First-principles data

1. Au2 O4 Pd1 in #130: r2SCAN principal EFG component Vzz at the O site -17.3 ×10²¹ V/m², ηQ(O) 0.25, magnitude of CQ(O) 10.7 MHz, highest-frequency O NQR line 3.17 MHz
2. B2 O6 Sr1 Y1 in #148: HISS elastic constant C44 37.10 GPa, Poisson's ratio (Voigt–Reuss–Hill average) 0.330, speed of sound (longitudinal, polycrystalline) 6.144 km s⁻¹, aggregate shear-wave velocity VS 3.096 km s⁻¹, Debye temperature derived from elastic moduli 437.1 K